Y5Pd2Cd (I4/mcm)
functional: r²SCAN
cell volume per atom: 26.0 A^3/atom

MnGa (Pm-3m)
functional: r²SCAN
cell volume per atom: 14.2 A^3/atom

Fr2MnI2Cl4 (I4/mmm)
functional: PBEsol
cell volume per atom: 32.3 A^3/atom

Ge2Po3 (R-3m)
functional: r²SCAN
cell volume per atom: 29.9 A^3/atom

SrNi2Ge (Pmmn)
functional: r²SCAN
cell volume per atom: 19.1 A^3/atom

MgAuInSe2 (P-3)
functional: r2SCAN+rVV10
cell volume per atom: 23.0 A^3/atom

ordered In0.5Ga0.5N (Pna2_1)
functional: r2SCAN+rVV10
cell volume per atom: 13.2 A^3/atom

Ag2GaAlS4 (I-4)
functional: r²SCAN
cell volume per atom: 21.4 A^3/atom

In2Zr5N3 (R-3m)
functional: r²SCAN
cell volume per atom: 16.3 A^3/atom

Ti3SnO8 (C222)
functional: rigid-ion Morse (force field)
cell volume per atom: 11.9 A^3/atom

Co6Zn5Ge (P2/m)
functional: r²SCAN
cell volume per atom: 12.2 A^3/atom

Tl3In2GaI6 (C2/m)
functional: r2SCAN+rVV10
cell volume per atom: 40.3 A^3/atom